First-principles data

V2Pt2S6TeSe (#1) was studied in r2SCAN+D3(BJ), where its volume of the conventional unit cell equals 236.1 Å³, its number of formula units Z equals 1 and its volume per atom equals 19.68 Å³.
KAgCdSe2 (P2/c) was studied in r²SCAN, where its cell volume V (Z = 2) equals 291.8 Å³ and its volume per atom equals 29.18 Å³.
Within r2SCAN+rVV10, Rb3Sc3CrSe8 (R-3m) is found to have a cell volume V (hexagonal axes, Z = 3) of 1244 Å³.
Within PET-MAD-S 1.6 (machine-learned potential), Sr2Ag3GaSn4 (#115) is found to have a conventional cell volume (10 atoms) of 255.0 Å³ and a volume per atom of 25.50 Å³.